formula & space group & system & experiment & functional & remark & result \\
\hline
Ti$_{2}$AlC MAX phase & P6$_{3}$/mmc, #194 & (10-10) biaxial strain, ε$_{∥}$ = +4.5%, ε$_{⊥}$ = 0 & unstrained Ti2AlC (MAX phase, P63/mmc): Sommerfeld coefficient = 4.6 mJ/(mol K²) (low-temperature heat capacity) & PBEsol+DMFT & - & Sommerfeld coefficient 3.468 mJ/(mol K²) \\
Mg3 Mn1 Ni2 & Fd-3m, #227 & - & - & r2SCAN & - & C$_{V}$ at 50 K 22.8 J/(mol K); C$_{V}$ at 100 K 78.6 J/(mol K); C$_{V}$ at 200 K 124.8 J/(mol K); C$_{V}$ at 298 K 137.4 J/(mol K); C$_{V}$ at 600 K 146.4 J/(mol K); C$_{V}$ at 1000 K 148.8 J/(mol K) \\
As1 Ba6 Bi2 S1 & P2$_{1}$/c, #14 & - & - & r²SCAN+rVV10 & - & convex hull distance ΔE$_{hull}$ 74 meV/atom; atomisation energy per atom 3.85 eV atom⁻¹; N(E$_{F}$) 0.38 per eV per atom; Sommerfeld constant without mass enhancement 8.9 mJ/(mol K²); ρ 5.25 g/cm^3; formation energy per atom including spin-orbit coupling -1.382 eV atom⁻¹ \\
a-SiN (atomic ratio Si:N = 48:52, mass density 2.982 g cm⁻³) & - & - & - & r²SCAN+rVV10 & a learned potential made the glass & S$_{vib}$(300 K) 1.29 k_B per atom; ZPE 105 meV/atom \\
Ba2 Mg1 Si3 Zn4 & P-4m2, #115 & - & - & r2SCAN & - & convex hull distance ΔE$_{hull}$ 72 meV/atom; atomisation energy per atom 2.86 eV atom⁻¹; N(E$_{F}$) 0.26 per eV per atom; Sommerfeld constant without mass enhancement 6.1 mJ/(mol K²); ρ 5.01 g/cm^3 \\
Au1 Ni4 Zn3 & Pmma, #51 & - & - & r2SCAN & - & convex hull distance ΔE$_{hull}$ 45 meV/atom; atomisation energy per atom 3.46 eV atom⁻¹; N(E$_{F}$) 0.45 per eV per atom; Sommerfeld constant without mass enhancement 8.56 mJ/(mol K²); ρ 10.65 g/cm^3; formation energy per atom including spin-orbit coupling -0.158 eV atom⁻¹ \\
ScRh3B2 & P6/mmm & - & - & PBEsol+DMFT & - & Sommerfeld coefficient 5.928 mJ/(mol K²) \\
amorphous Zr57Al33Hf10 oxide & - & - & - & r²SCAN+rVV10 & a learned potential made the glass & S$_{vib}$(300 K) 2.07 k_B per atom; ZPE 75.0 meV/atom \\
Fe6 Pt5 Rh1 & Immm, #71 & - & - & r2SCAN & - & convex hull distance ΔE$_{hull}$ 16 meV/atom; atomisation energy per atom 5.46 eV atom⁻¹; N(E$_{F}$) 0.73 per eV per atom; Sommerfeld constant without mass enhancement 20.8 mJ/(mol K²); ρ 14.15 g/cm^3; formation energy per atom including spin-orbit coupling -0.295 eV atom⁻¹ \\
Ir4CoAl5 & P4/mmm & -1.2% biaxial strain in the (001) plane & - & PBEsol+DMFT & - & Sommerfeld coefficient 8.72 mJ/(mol K²) \\
Pd3 Si1 & Pm-3m, #221 & - & - & PBEsol+DMFT & - & Sommerfeld coefficient 1.592 mJ/(mol K²) \\
MoNi3 & Pmmn & - & - & PBEsol+DMFT & - & Sommerfeld coefficient 10.160 mJ/(mol K²) \\
B2 Co1 Mn2 & P4/mbm, #127 & - & - & r²SCAN, harmonic, at constant volume & - & harmonic heat capacity at 298 K by r2SCAN 95.5 J/(mol K) \\
Sc2InAlN4 & P2/m & - & - & PET-OMAD-S (machine-learned potential) & - & lowest optical-branch frequency at the BZ center (negative for an imaginary mode) 153.1 cm⁻¹; linear CTE α$_{avg}$ (300 K) 9.919 ppm/°C; Grüneisen parameter at room temperature 2.063; C$_{p}$ at room temperature 157.68 J/(mol K); third-law entropy at 298.15 K 141.12 J/(mol K) \\
WMoSi2C4 & P3m1 & - & - & PBEsol+DMFT & - & Sommerfeld coefficient 9.840 mJ/(mol K²) \\
Ir1 Ni1 & Cm, #8 & - & - & r2SCAN & - & convex hull distance ΔE$_{hull}$ 73 meV/atom; atomisation energy per atom 5.84 eV atom⁻¹; N(E$_{F}$) 1.22 per eV per atom; Sommerfeld constant without mass enhancement 5.74 mJ/(mol K²); ρ 16.5 g/cm^3; formation energy per atom including spin-orbit coupling 0.040 eV atom⁻¹ \\
PdAuSb2 & P-3m1 & at 2 GPa & - & PBEsol+DMFT & - & Sommerfeld coefficient 3.820 mJ/(mol K²) \\
CaCoNiGe2 & I-4m2 & -2% biaxial strain in the (001) plane & - & PBEsol+DMFT & - & Sommerfeld coefficient 12.980 mJ/(mol K²) \\
As3 La8 P1 S4 & R-3m, #166 & - & - & r²SCAN+rVV10 & - & convex hull distance ΔE$_{hull}$ 4 meV/atom; atomisation energy per atom 5.86 eV atom⁻¹; N(E$_{F}$) 0.38 per eV per atom; Sommerfeld constant without mass enhancement 14.4 mJ/(mol K²); ρ 5.72 g/cm^3 \\
Ag2 Hf1 Ti1 & P4mm, #99 & (1+1) SL & - & PBEsol+DMFT & - & Sommerfeld coefficient 3.416 mJ/(mol K²) \\
Au2 Ca5 & C2/c, #15 & - & - & r2SCAN & - & convex hull distance ΔE$_{hull}$ 0.0 meV/atom; atomisation energy per atom 3.04 eV atom⁻¹; N(E$_{F}$) 0.76 per eV per atom; Sommerfeld constant without mass enhancement 12.60 mJ/(mol K²); ρ 4.45 g/cm^3; formation energy per atom including spin-orbit coupling -0.587 eV atom⁻¹ \\
Pt3 Ta1 & P2$_{1}$/m, #11 & - & - & r2SCAN & - & convex hull distance ΔE$_{hull}$ 0.0 meV/atom; atomisation energy per atom 7.02 eV atom⁻¹; N(E$_{F}$) 0.32 per eV per atom; Sommerfeld constant without mass enhancement 3.04 mJ/(mol K²); ρ 20.4 g/cm^3; formation energy per atom including spin-orbit coupling -0.750 eV atom⁻¹ \\
a-SiYO$_{x}$ (Si:Y = 62:38) & - & - & - & r²SCAN+rVV10 & a learned potential made the glass & S$_{vib}$(300 K) 2.00 k_B per atom; ZPE 88.9 meV/atom \\
amorphous Ge24Te44S32 & - & - & - & r²SCAN+rVV10 & a learned potential made the glass; the alloy has partly unmixed & S$_{vib}$(300 K) 4.85 k_B per atom; ZPE 29.9 meV/atom \\